{"compound": "pirquitasite (silver zinc tin sulfide)", "space_group": "I-4, No. 82", "system": "bands: hse06, direction: fastest, kelvin: 300, field: 100, length: 50", "method": "ensemble Monte Carlo (on r2SCAN's valleys corrected by HSE06)", "maximum drift velocity of electrons [10⁷ cm/s]": 1.76, "field at which electrons reach 90% of their maximum velocity [kV/cm]": 32, "field at the electrons' peak velocity [kV/cm]": 44, "fall of the electrons' velocity between the field of its maximum and twice that field [%]": 27, "drift velocity of electrons at 100 kV/cm [10⁷ cm/s]": 1.18, "mean energy of electrons at 100 kV/cm [eV]": 0.602}